Computed values

crystal & symmetry & system & method & result \\
\hline
monoclinic AgPt$_{2}$S$_{4}$ & #10 & holes in the valence band & HSE06+SOC & Seebeck coefficient at 900 K (doping 1e+18 per cm³) 608 μV/K; Seebeck coefficient at 900 K (doping 1e+19 per cm³) 450 μV/K; Seebeck coefficient at 900 K (doping 1e+20 per cm³) 260 μV/K; Seebeck coefficient at 900 K (doping 1e+21 per cm³) 112 μV/K \\
Sc3ZrO & Cm & (110) surface, ending in ScZr over ScZr and O and, on the other side, ending in 2 Sc over O & DFT-r2SCAN & mean surface energy 1.54 J/m²; mean tensile surface stress averaged over directions 0.8 N/m \\